When Sr2Ca4TeS5 (C2, monoclinic) is calculated with r²SCAN, the volume of the conventional unit cell (24 atoms) is 627.3 Å³.
We ran optB86b-vdW on Ba(IO3)2 (Cm) and found that its cell volume is 331.2 Å³ and its number of formula units Z is 2.
When Ti2TaPt9 (P4/mmm, tetragonal) is calculated with r²SCAN, the unit cell volume is 183.4 Å³, the number of atoms in the cell is 12 and the volume per atom is 15.28 Å³.
We ran GGA-PBE on In3Al3PAs5 (P3m1, trigonal) and found that its cell volume is 311.0 Å³ and its number of formula units Z is 1.
We ran r²SCAN on In5AlP6 (P3m1) and found that its volume of the conventional unit cell is 298.1 Å³, its number of atoms in the cell is 12 and its volume per atom is 24.84 Å³.
We ran GGA-PBEsol on MnB2 (C2/m, monoclinic) and found that its unit cell volume is 90.03 Å³, its number of atoms in the cell is 12 and its volume per atom is 7.503 Å³.
We ran r²SCAN on Rb3Ho(PO4)2 (P-3m1, trigonal) and found that its volume of the conventional unit cell (Z = 1) is 226.0 Å³.
When CaTaN2 (P63/mmc, hexagonal) is calculated with r²SCAN, the unit cell volume is 191.8 Å³ and the number of formula units Z is 4.
When La3Tl5 (Cmcm) is calculated with GGA-PBE, the volume of the conventional unit cell (32 atoms) is 983.4 Å³.
We ran r²SCAN on Rh2Co3 (R-3m, rhombohedral) and found that its unit cell volume (hexagonal axes, 15 atoms) is 185.0 Å³ and its volume per atom is 12.33 Å³.
When FePd2Pt2 (I4/mmm) is calculated with r²SCAN, the volume of the conventional unit cell (10 atoms) is 146.1 Å³.
When Ta4WS8 (P63/mmc, hexagonal) is calculated with r²SCAN, the cell volume V (Z = 2) is 469.6 Å³.
When TiMoS4 (R3m) is calculated with r²SCAN+D3(BJ), the unit cell volume (hexagonal axes, Z = 3) is 330.1 Å³.
When Ni5Fe4S8 (F-43m, cubic) is calculated with r²SCAN, the cell volume is 1066 Å³, the number of atoms in the cell is 68 and the volume per atom is 15.67 Å³.
When HfO2 (P-3m1, trigonal) is calculated with r²SCAN, the cell volume V is 43.68 Å³ and the number of formula units Z is 1.
We ran revTPSS on L10 AuCu (P4/mmm, tetragonal) and found that its cell volume (Z = 1) is 28.35 Å³.